DFT results

1. Pb2TiGeO6 (space group I4mm), temperature: 300, bands: hse06, carriers: holes, doping: 19: strained cells' levels (r2SCAN, without spin-orbit coupling) holes' deformation potential 2.4 eV